Calculated properties

| formula | space group | functional | result |
|---|---|---|---|
| Li2PbGeS4 | I-42m, #121 | PBEsol | volume of the unit cell (16 atoms) 324.1 Å³ |
| TiTaAl4 | Amm2, #38 | MS-PBEl | volume of the unit cell 191.4 Å³; number of formula units Z 2 |
| Li2SrSnSe4 | I-42m, #121 | WC | volume of the unit cell (16 atoms) 403.5 Å³ |
| ThAuSi | P-6m2, #187 | r2SCAN | volume of the unit cell (Z = 1) 66.84 Å³; volume per atom 22.28 Å³ |
| Li2MgGeTe4 | I-4, #82 | PBEsol | volume of the unit cell (16 atoms) 491.6 Å³ |
| GaAl2AsSb2 | Imm2, #44 | PET-OMat-S (machine-learned potential) | volume of the unit cell 335.2 Å³; number of atoms in the cell 12 |
| MgHg2Zn3S6 | P3m1, #156 | r2SCAN | volume of the unit cell (Z = 1) 265.4 Å³ |
| ZrRh | Cmmm, #65 | PBEsol | volume of the unit cell (8 atoms) 137.8 Å³ |
| zirconium disulphide | P21/c, #14 | LDA | volume of the unit cell 231.0 Å³; number of atoms in the cell 12 |
| Pd2OF2 | P1, #1 | r2SCAN | volume of the unit cell 135.3 Å³; number of formula units Z 2 |
| YSc6InN8 | C2/m | r2SCAN | volume of the unit cell (32 atoms) 385.7 Å³ |
| Li4Al4AsSe6Br | F-43m | r²SCAN+rVV10 | volume of the unit cell (64 atoms) 1449 Å³ |